First-principles data

With evGW@r²SCAN, we obtain for Ag2HgO4 in I4_1/a a computed band gap E_g of 1.8 eV.
Calculations on Sr6CdSn(BO3)6 in R-3 with DFT (r2SCAN) yield a mean Bader basin volume V_Bader of Sr of 16.5 Å^3, a mean Bader basin volume V_Bader of Cd of 14.5 Å^3, a mean Bader basin volume V_Bader of Sn of 9.7 Å^3, a mean Bader basin volume V_Bader of B of 1.5 Å^3 and a mean Bader basin volume V_Bader of O of 14.8 Å^3.
With r²SCAN+rVV10 shifted to the HSE06 gap, we obtain for CsTlAg2Br6 in R3 a RI at 589 nm (polarization ⊥ c) of 2.41 and an index of refraction along c at a wavelength of 589 nm of 2.21.
With r²SCAN+U, we obtain for monazite-type CeVO4 in P2_1/c (remark: the magnetic order is undecided) a maximum local magnetic moment of 0.93 Bohr magnetons, a magnetization of 0.14 T and an energetic preference for ferromagnetism over the lowest-lying alternative ordering of 0.0 meV per magnetic atom.
With DFT (r2SCAN), we obtain for a Pb substitutional on P (3-fold site) in MgP2 in Cmce (1/48 substitution) a net spin magnetization integrated over the cell of 1 Bohr magnetons and a largest on-site spin moment of 0.153 Bohr magnetons.
With r²SCAN+rVV10, we obtain for MgI2 on Sb2Te3 an E_bind of 10.8 meV Å⁻², an interlayer distance of 3.87 angstrom and an interface dipole energy of -0.0901 eV.
With r²SCAN+rVV10, we obtain for Mg(0001) on LaOCl(001) (matlockite structure) an interfacial distance of 3.04 angstrom.
Calculations on the As self-interstitial in HfAs2O7 in P2_1/c with r²SCAN with HSE06 band edges (remark: further charges may be stable) yield a no-phonon line energy for hole trapping by the defect in charge state +1 of 3.35 eV.